Calculations on Ni3Fe4 [P6/mmm] with r2SCAN yield a Fe 3d orbital occupancy per atom of 6.7, a centroid of the occupied Fe 3d PDOS (EF = 0) of -3.02 eV, a Ni 3d orbital occupancy per atom of 8.8 and a centroid of the occupied Ni 3d PDOS (EF = 0) of -2.53 eV.
Calculations on Cs5HBr2F2 [C2/m] with r2SCAN yield a ΔEf of -2.0 eV/atom.
Calculations on a random alloy of GdTi0.75Al0.25O3 [Pnma] with HSE06 yield a computed energy band gap of 2.2 eV.
Calculations on VHf5Si4 [P4/m] with r2SCAN yield a net magnetization of 0.0 Bohr magnetons per atom.